Calculated properties

[r2SCAN] Sr2AuN (Cmcm), Ni as a dilute alloying solute (remark: it replaces Au): E_sol at the solubility limit = 2.29 eV, change in volume on solute incorporation = -0.5 Å³ per solute atom, impurity moment μ_imp = 0.9 Bohr magnetons
[r2SCAN] L12 Mn3Ge, Ga as a dilute alloying solute (remark: it replaces Ge): E_sol at the solubility limit = 0.08 eV, change in volume on solute incorporation = 1.1 Å³ per solute atom
[r2SCAN] Y3NiIr2In3 (P-62m), dilute Ru solute (remark: it replaces Ir): E_sol at the solubility limit = 0.15 eV, change in volume on solute incorporation = -0.5 Å³ per solute atom
[r2SCAN] Nb3Se4 (P6_3/m), Al as a dilute alloying solute (remark: it replaces Nb): E_sol at the solubility limit = 1.07 eV, change in volume on solute incorporation = 7.2 Å³ per solute atom
[r2SCAN] RuO2 (P42/mnm), dilute In solute (remark: it replaces Ru): E_sol at the solubility limit = 1.01 eV, change in volume on solute incorporation = 7.2 Å³ per solute atom
[r2SCAN] EuZn2Ge2 (P4/nmm), Se as a dilute alloying solute (remark: it replaces Ge): E_sol at the solubility limit = 1.98 eV, change in volume on solute incorporation = 10.9 Å³ per solute atom